Computed values

LaTiCu2Ga (space group I-4m2) was studied in DFT-PBEsol, where its lowest optical phonon at the zone centre (negative if imaginary) equals 110.3 cm⁻¹.

Ba3SrTe4 (space group Cmmm) (600 K) was studied in r2SCAN+rVV10, where its lattice thermal conductivity equals 2.8 W/(m K), its isotopically pure lattice thermal conductivity equals 2.8 W/(m K), its lattice thermal conductivity in 100 nm grains equals 2.2 W/(m K), its lattice thermal diffusivity equals 2.8 mm²/s, its isochoric heat capacity equals 0.99 MJ/(m³ K) and its heat capacity weighted anharmonic linewidth percent of frequency equals 2.6.

Rb2TlAlCl6 (space group P2_1/c) was studied in r2SCAN+rVV10, where its calculated band gap equals 4.29 eV.

Within DFT-r2SCAN, LaPd3Al2 (space group Cmcm) is found to have a states at the Fermi level of 0.50 per eV per atom.

Within PBEsol+D3(BJ), antifluorite dimagnesium silicide (uniaxially strained by -3.6% along [001]) is found to have an energy relative to the unstrained cell of 9.906 meV/atom and a uniaxial stress, positive in tension of -4.344 GPa.

CuMnIn4S8 (space group R3m) was studied in DFT-r2SCAN (remark: without LO-TO splitting), where its top optical phonon equals 369 cm⁻¹.

The (10-10) surface of In2AlAs3 (space group P-3m1) (16.9 Å film) was studied in DFT (LDA) (remark: doubtful: it includes the strain energy of another functional's geometry), where its surface energy equals 0.84 J/m².

Within DFT-r2SCAN, ErIr3B2 (space group P6/mmm) is found to have an interband ε2 (3 eV) of 18 and an interband ε2 (5 eV) of 9.6.

Within r2SCAN+rVV10, SrCa2SnTe4 (space group P2/m) is found to have an energy of formation of -1.51 eV per atom.

Within r2SCAN+rVV10, CuNpBr6 (space group C2) is found to have a calculated band gap of 0.32 eV.

V6WMo (space group Amm2) was studied in DFT-r2SCAN, where its energy of formation equals -0.06 eV per atom.

Within DFT-r2SCAN, Ba5Ta2O10 (space group Cmc21) is found to have an energy of formation of -3.17 eV per atom.

H at an interstitial site (H_i) in NiAl32Sb32 (space group P-43m) was studied in the study of a defect (r2SCAN, against HSE06's band edges), where its defect's formation energy in mid-gap, under the growth that favours it equals 0.91 eV.

Au3In2Sn2 (space group C2/m) was studied in DFT-r2SCAN, where its field gradient Vzz (In) equals 6.57 ×10²¹ V/m², its field gradient's asymmetry (In) equals 0.34, its quadrupole coupling size (In) equals 123 MHz, its highest NQR line (In) equals 20.3 MHz, its field gradient Vzz (Sn) equals -12.9 ×10²¹ V/m² and its field gradient's asymmetry (Sn) equals 0.79.

GaSiPS (space group P3m1) was studied in r2SCAN+rVV10 shifted to the HSE06 gap, where its calculated onset above band gap equals 1.09 eV, its onset of direct absorption at 10 per μm equals 3.45 eV, its direct absorption at 589 nm equals 0.00 per μm and its efficiency of an ideal solar cell 0.5 μm thick by direct absorption equals 3.9 %.

Within DFT-r2SCAN, CaPdGe (space group Pnma) is found to have a states at the Fermi level of 0.48 per eV per atom.

Within SevenNet-0 (machine-learned potential), Co5Ni (space group P4/mmm) (remark: without LO-TO splitting) is found to have a top optical phonon of 283 cm⁻¹.

A Ge interstitial (Ge_i) in cristobalite-like germanium(IV) selenide (space group I-42d) was studied in r2SCAN+rVV10 with HSE06 band edges, where its zero phonon line (hole capture at charge +1) equals 1.35 eV, its relaxation energy (hole capture at charge +1) equals 0.87 eV, its mean phonon energy (hole capture at charge +1) equals 15 meV, its lower bound on the Huang Rhys factor (hole capture at charge +1) equals 57.8 and its classical barrier to nonradiative capture (hole capture at charge +1) equals 0.07 eV.

MnCo15 (space group Pm-3m) was studied in DFT-PBEsol, where its energy of formation equals 0.11 eV per atom.

Within DFT-r2SCAN, the Na–Zn antisite pair in Na2Zn2O3 (space group P4_32_12) (charge: 0) is found to have an energy to exchange two nearby atoms of 1.06 eV.

Within r2SCAN+D3(BJ)-ATM, Zr2GaN (space group R-3m) is found to have a calculated band gap of 0.00 eV.

In experiments on Al0.25Ga0.75N (alloy, amorphous), the optical gap is 4.1 eV (film, from transmission cutoff near 300 nm, UV-visible transmission). Neutral O at an interstitial site (O_i) in Ga3AlN4 (space group Fmm2) (32-atom supercell) was studied in DFT-HSE06, where its calculated widest gap near the Fermi level equals 3.286 eV and its calculated gap between filled and empty levels equals 3.286 eV.

Within r2SCAN+rVV10, cubic ThGe(100)/orthorhombic NiSi(111) is found to have a work of separation of 2.76 J/m², a shortest distance across of 2.32 Å and a contact potential of -0.59 eV.

Within RPBE, Mg6GaGe2 (space group Immm) is found to have an adsorption energy of H by RPBE of -0.10 eV.